Formula  Symmetry  Method  Result
SrCaHfTiO₆  F-43m, no. 216  DFT (r2SCAN)  cell volume V 506.4 Å³; number of formula units Z 4
Sn₂GeSi  C2/m, no. 12  MACE-MPA-0 (machine-learned potential)  cell volume V 443.9 Å³; number of formula units Z 4; volume per atom 27.74 Å³
PbCeWO₆  P-31c, no. 163  DFT (r2SCAN)  cell volume (18 atoms) 279.0 Å³
La₃CuGeSe₇  P6₃, no. 173  revTPSS  volume of the unit cell 612.5 Å³; number of atoms in the cell 24
CdHgTe2  Pmc21  Stillinger-Weber (force field)  unit-cell volume 270.7 Å³; number of formula units Z 2
MoSb  P63/mmc  DFT-LDA  conventional cell volume 82.21 Å³; number of formula units Z 2; volume per atom 20.55 Å³
CrMnSe₄  P2/m, no. 10  rVV10  unit-cell volume 126.1 Å³; number of atoms in the cell 6; volume per atom 21.01 Å³
NiZn2Si  I4/mmm  DFT (PBEsol)  unit-cell volume 99.67 Å³; number of formula units Z 2; volume per atom 12.46 Å³
Y₃GeO₇  C222₁, no. 20  DFT (r2SCAN)  unit cell volume (Z = 4) 554.4 Å³
beta-CuGaO₂  -  DFT (PBEsol)  cell volume (Z = 4) 186.6 Å³
C  R-3m, no. 166  rev-vdW-DF2  unit cell volume (hexagonal axes, 12 atoms) 107.5 Å³
IrSb  P63/mmc  DFT (r2SCAN)  unit cell volume (4 atoms) 78.16 Å³
V₅Pt₃  P-4m2, no. 115  hybrid DFT (HSE06)  cell volume (Z = 1) 110.5 Å³; volume per atom 13.81 Å³
HfTi3Si4  Pmmm  PET-MAD-S 1.6 (machine-learned potential)  conventional cell volume (8 atoms) 121.8 Å³
K₂SnBr₄  C2/m, no. 12  DFT (r2SCAN)  volume of the conventional unit cell (Z = 2) 494.1 Å³; volume per atom 35.29 Å³
C15 UAl₂  -  PET-OMat-S (machine-learned potential)  cell volume (24 atoms) 460.2 Å³